Computed values

With r²SCAN+U, we obtain for LiMn2AsO6 (R3) (element: Li) an energy above the convex hull with all lithium removed of 74 meV/atom.
With r²SCAN+U, we obtain for layered LiFeO2 (R-3m) (element: Li) an energy above the convex hull with all lithium removed of 272 meV/atom.